{"formula": "Al₃V₈(BO₃)₁₁", "sg": "No. 155", "xc": "harmonic phonons (r2SCAN, with PBEsol+U's Born charges)", "r2SCAN ratio of the top to the bottom of the first phonon gap (1 if gapless)": 1.12, "r2SCAN zero-point vibrational energy [meV atom⁻¹]": 105.6, "r²SCAN-calculated S_vib at 298 K [J/(mol K)]": 622, "isochoric heat capacity at 298 K from r2SCAN harmonic lattice dynamics [J/(mol K)]": 814}